Within r2SCAN+rVV10, Sn2BiTe (R-3m) is found to have a total magnetic moment of 0.00 μB per formula unit.
In3Te4Cl (Cm) was studied in r2SCAN+rVV10, where its net moment per formula unit equals 0.00 μB.
Within r²SCAN, ScTa4C4 (I4/m) is found to have a net magnetic moment of 0.00 μB per formula unit.
Within HSE, RbMnFeF6 (F-43m) is found to have a total spin moment of 0.00 μB/formula unit.
Within r2SCAN+rVV10, NaSnBr3 (P63) is found to have a net magnetisation of 0.00 μB per formula unit.
Sr2AlIrSbO3 (P4/nmm) was studied in r²SCAN, where its net magnetic moment equals 0.00 μB/formula unit.
CsMnThS3 (Cmcm) was studied in r2SCAN+rVV10, where its magnetic moment equals 4.00 μB per formula unit.
Within HSE, SrMnSn (P4/nmm) is found to have a net moment per formula unit of 0.00 μB.
Within r²SCAN, ReRu2OsIr4 (Amm2) is found to have a magnetic moment of 0.00 μB per formula unit.
Sr3Cr2O6 (R-3c) was studied in PBE+U, where its total magnetic moment equals 0.00 μB/formula unit.
Within r²SCAN, Ti4Ta4Nb3 (C2/m) is found to have a total spin moment of 0.00 μB/formula unit.
KCuS (Pnma) was studied in HSE, where its total magnetic moment per formula unit equals 0.00 μB.
MnFeCo3Pt3 (P4mm) was studied in GGA-PBEsol (remark: another spin order may be lower), where its total magnetic moment per formula unit equals 12.05 μB.
(AsH3)(H2S)3(As4S4)4 (P1) was studied in r2SCAN+rVV10, where its magnetic moment equals 0.00 μB/formula unit.
Within r²SCAN, NdLuSc2O6 (Pmn21) (remark: 4f moments left out) is found to have a net moment of 0.00 μB/formula unit.
Within r²SCAN, Pd3SnGe2 (Pnma) is found to have a magnetic moment of 0.00 μB per formula unit.
MnCu2Ga (Fm-3m) was studied in BEEF-vdW, where its total magnetic moment per formula unit equals 3.51 μB.
alpha-Sr2VO4 (I4/mmm) was studied in HSE, where its total spin moment per formula unit equals 0.00 μB.
ScSiSe (P4/nmm) was studied in GGA-PBEsol, where its magnetic moment per formula unit equals 0.00 μB.
LuRu3Si2 (P6/mmm) was studied in r²SCAN, where its magnetic moment equals 0.94 μB/formula unit.
Within r2SCAN+rVV10, K2MoSe4 (P21/m) is found to have a net magnetic moment of 0.00 μB per formula unit.
Within r²SCAN, NaOH·H2O (P21/c) is found to have a magnetic moment per formula unit of 0.00 μB.
Within revPBE+D3, PrRu4P12 (Im-3) (remark: 4f moments left out) is found to have a net moment of 0.00 μB/formula unit.
Within r²SCAN, LiAu3Ga (P21/m) is found to have a net moment of 0.00 μB/formula unit.